Calculated properties

Ta3Sb (Pm-3n)
functional: linear response in PBEsol
electron-phonon coupling λ: 0.33

InAl7N8 (Cm)
functional: DFT (LDA)
computed smallest direct gap: 2.728 eV

C11b TaNi2
functional: DFT-r2SCAN
resistivity at 300 K of a square wire 8 nm wide in r2SCAN: 29.3 μΩ cm

HfSi (hafnium monosilicide) (Cmcm, #63)
functional: r2SCAN, from the Fermi surface
mean plasma frequency: 3.87 eV

LaPt2B2C (lanthanum platinum borocarbide) (I4/mmm, #139)
functional: DFT-r2SCAN
volume: 14 Å³/atom

10^16.5 cm⁻³ Be-doped InP from growth at 1000 °C and anion share 0.93
functional: r2SCAN
log10 of the holes per cm³: 16.48
acceptor level: 0.0331 eV
log10 of the compensating charge per cm³: 15.11
supersaturation: -0.427 eV

TaAs2 (tantalum diarsenide) (I4/mmm, #139)
functional: PET-OMAD-S (machine-learned potential)
bulk modulus: 144 GPa

high-pressure rhombohedral KO3Cl
functional: DFT-r2SCAN
remark: doubtful
lattice constant c: 8.343 Å

LaMnAsSe (P4/nmm)
functional: DFT-r2SCAN
density: 5.20 g/cm³
cohesive energy: 4.51 eV/atom
states at Fermi level: 0.292 per eV per atom

LiScNiGe (F-43m)
functional: DFT-PBE
formation energy: -0.6 eV/atom

As3 Nb2 P1 (Cm, #8)
functional: DFT (LDA)
remark: doubtful: it includes the strain energy of another functional's geometry
energy of mixing from NbAs2 and NbP2 in the C2/m structure: 6.471 meV/atom

Ge1 Pt3 Th1 (P4mm, #99)
functional: DFT-r2SCAN
volume: 19 Å³/atom

Al4 Cu1 Rh1 (I422, #97)
functional: DFT-PBEsol
density: 5.108 g/cm³
mean distance to the nearest neighbour: 2.537 Å
lattice constant a: 5.984 Å
lattice constant c: 4.981 Å
mean distance from the Rh site to its 10 nearest neighbours: 2.546 Å

Au1 Ca1 Ga1 (Pnma, #62)
functional: DFT-r2SCAN
density: 8.01 g/cm³
cohesive energy: 3.55 eV/atom
states at Fermi level: 0.41 per eV per atom

Co1 Li3 Ni1 O5 (P-1, #2)
functional: r2SCAN+U
volume: 8 Å³/atom

CoGa2 (P4/mmm)
functional: PET-OMat, harmonic (on a structure that the potential relaxed and DFT didn't)
lowest optical phonon at Γ (negative if imaginary) by a learned potential: 106 cm⁻¹
highest phonon at Γ without the LO shift by a learned potential: 232 cm⁻¹
lowest phonon among the waves that double the cell (negative if imaginary) by a learned potential: 51 cm⁻¹
most imaginary phonon (negative, or 0 if there is none) by a learned potential: 0 cm⁻¹
top of the phonon spectrum by a learned potential: 269 cm⁻¹
mean phonon frequency by a learned potential: 162 cm⁻¹

Cs2 Mn1 O3 (C2/m, #12)
functional: DFT-r2SCAN
computed least direct gap: 1.15 eV

Ba1 Rh1 (Cmcm, #63), element: Rh
functional: r2SCAN, with a core hole
mean Rh 3d5/2 binding energy with a core hole: 306.37 eV
range of the Rh 3d5/2 binding energies over the sites: 0.00 eV

Ac1 N2 Th1 (R-3m, #166)
functional: DFT-r2SCAN
magnetic moment: 0.0 μB/atom

MgRuAs (P4/nmm)
functional: DFT-r2SCAN
plasma energy in r2SCAN: 3.86 eV
resistivity at 300 K of a square wire 8 nm wide in r2SCAN: 69.1 μΩ cm
phonon-limited resistivity at 77 K by Ziman's formula in r2SCAN: 13.71 μΩ cm
rise of the phonon-limited resistivity with temperature at 300 K: 0.35 % per K
Drude lifetime of the electrons at 300 K in r2SCAN: 4.3 fs
ratio of the highest to the lowest resistivity by direction in r2SCAN: 3.65

matlockite (lead fluorochloride) (P4/nmm, #129)
functional: the Bethe-Salpeter equation (on r2SCAN's bands)
binding energy of the lowest singlet exciton by the Bethe-Salpeter equation: 0.286 eV

t-zirconium dioxide, +1% uniaxial strain along [110]
functional: DFT (LDA)
computed band gap: 3.8 eV
observed: unstrained ZrO2 (tetragonal, P42/nmc): band gap 5.8 eV

Li3VO4 (lithium orthovanadate) (P63mc, #186), gap: HSE06
functional: the Bethe-Salpeter equation (on r2SCAN's bands)
binding energy of the lowest singlet exciton by the Bethe-Salpeter equation: 2.865 eV
height of the first bright exciton above the lowest singlet: 308 meV
total oscillator strength of the first bright exciton: 0.58 per nm³
best-polarised oscillator strength of the first bright exciton: 0.9 per nm³
height of the lowest singlet exciton above the lowest triplet: 381.8 meV

Na3VS4 (sodium tetrathiovanadate) (I-43m, #217), temperature: 600, doping: 21
functional: a relaxation time of 10 fs in r2SCAN with spin-orbit coupling
peak power factor with electrons at 600 K for 10 fs: 22.9 μW/(cm K²)
peak power factor with holes at 600 K for 10 fs: 35.0 μW/(cm K²)